Computed values

r2SCAN predicts that wülfingite (Zn(OH)<sub>2</sub>) has a volume of the conventional unit cell (Z = 4) of 207.8 Å³.

PET-OMat-S+D3(BJ) (machine-learned potential) gives YInAl<sub>2</sub>N<sub>4</sub> (P4/mmm) a volume of the conventional unit cell of 90.89 Å³ and a number of formula units Z of 1.

MS2 predicts that Na<sub>2</sub>ZnSn<sub>2</sub>S<sub>6</sub> (Fdd2) has a volume of the conventional unit cell of 2265 Å³, a number of formula units Z of 8 and a volume per atom of 25.74 Å³.

SevenNet-l3i5 (machine-learned potential) gives PtPdGeSi (Pmn2<sub>1</sub>) a volume of the conventional unit cell of 128.7 Å³ and a number of atoms in the cell of 8.

HSE06+D3(BJ) predicts that Mo<sub>3</sub>S<sub>4</sub>Te<sub>2</sub> (P3m1) has a volume of the conventional unit cell of 172.0 Å³ and a number of formula units Z of 1.

r2SCAN gives RbIn<sub>2</sub>SbO<sub>6</sub> (R-3) a volume of the conventional unit cell (hexagonal axes, 30 atoms) of 540.3 Å³ and a volume per atom of 18.01 Å³.

r²SCAN+rVV10 gives RbTlBr<sub>2</sub> (R-3m) a volume of the conventional unit cell (hexagonal axes) of 456.6 Å³ and a number of atoms in the cell of 12.

SevenNet-l3i5 (machine-learned potential) predicts that Hf3TiO8 (Immm) has a volume of the conventional unit cell of 293.1 Å³ and a number of atoms in the cell of 24.

r2SCAN predicts that HfSi<sub>2</sub> (Immm) has a volume of the conventional unit cell of 95.25 Å³ and a number of atoms in the cell of 6.

r²SCAN+D3(BJ)-ATM gives Mg<sub>3</sub>CdTe<sub>4</sub> (P-4m2) a volume of the conventional unit cell of 269.3 Å³ and a number of formula units Z of 1.

HSE06+D3(BJ) gives HfZr<sub>3</sub>S<sub>8</sub> (Pm) a volume of the conventional unit cell of 259.2 Å³ and a number of formula units Z of 1.

r²SCAN+rVV10 gives TlBiSF<sub>2</sub> (P3m1) a volume of the conventional unit cell of 107.8 Å³, a number of atoms in the cell of 5 and a volume per atom of 21.57 Å³.

PBE predicts that TaSi<sub>7</sub>C<sub>8</sub> (P3m1) has a volume of the conventional unit cell of 176.1 Å³, a number of formula units Z of 1 and a volume per atom of 11.00 Å³.